Within r2SCAN, rhombohedral LaThN2 [R-3m] is found to have an unscreened intraband plasma energy of 4.80 eV, a lowest principal unscreened plasma frequency of 4.69 eV, an energy of the lowest plasmon mode of 1.94 eV, a width of the transparent region above the plasmon frequency of 0.51 eV, a solar absorptance α_s (opaque) of 49 % and a visible light transmission (VLT) through a 10 nm film of 90 %.
Within r2SCAN+rVV10, rhombohedral CsLuPo2 [R-3m] is found to have a calculated SOC-corrected minimum direct gap of 0.90 eV.
tetragonal UScTc2 [P4/mmm] was studied in r2SCAN, where its abs. cross section per particle volume (small sphere in water, 400–700 nm) equals 8.4 μm²/μm³ and its abs. cross section per particle volume (small sphere in water, 700–1350 nm) equals 3.6 μm²/μm³.
Within r2SCAN, orthorhombic ZnInGa6 [Pmm2] is found to have a density of states at the Fermi level of 0.34 per eV per atom.
Within r2SCAN+rVV10, monoclinic RbTaS3 [P21/m] is found to have an electron effective mass along the b axis of 0.19 m_0, an effective mass of electrons at an angle of 5° to the normal of the ab plane of 3.3 m_0 and a m_e* (5° from [100]) of 8.0 m_0.
Within r2SCAN+rVV10, monoclinic AsP3 [Pm] (calculated at 600 K) is found to have an ω at 50% κ_ph accumulation of 100 1/cm and an ω at 90% κ_ph accumulation of 209 1/cm.
rhombohedral ordered BaGa0.5Al0.5 [R3m] was studied in r2SCAN+rVV10, where its hull distance equals 23 meV per atom, its atomization energy per atom equals 3.18 eV atom⁻¹ and its calculated density equals 3.87 g/cm³.
Within r2SCAN+U, monoclinic Na2WMoO6 [P21/c] is found to have an electron effective mass of 0.59 m_0.
Within HSE06 + spin-orbit coupling, conduction electrons in monoclinic HfTi2Ni3PdAs4 [Pm] is found to have a Seebeck coefficient S at T = 600 K and doping concentration 1e+18 cm⁻³ of -15 μV/K, a Seebeck coefficient S at T = 600 K and doping concentration 1e+19 cm⁻³ of -16 μV/K, a Seebeck coefficient S at T = 600 K and doping concentration 1e+20 cm⁻³ of -25 μV/K and a Seebeck coefficient S at T = 600 K and doping concentration 1e+21 cm⁻³ of -57 μV/K.
Within r2SCAN+rVV10, tetragonal AuSn5Se4 [I4/mmm] is found to have a ΔE_f of -0.35 eV atom⁻¹.
Hg3SSe2 [P3m1] (at 2 GPa) was studied in PBEsol, where its frequency of the lowest Γ-point optical mode (negative values denote imaginary frequencies) equals 14.71 1/cm.
Ca2CuZn7 [P-4m2] was studied in r2SCAN (remark: metallic, and in good metals electrons carry most of the heat), where its B/G equals 5.49, its longitudinal sound velocity equals 3.74 km/s, its shear wave velocity equals 1.43 km/s, its mean sound velocity v_m equals 1.63 km/s, its characteristic Debye temperature Θ equals 184 K and its minimum phonon thermal conductivity equals 0.53 W/(m K).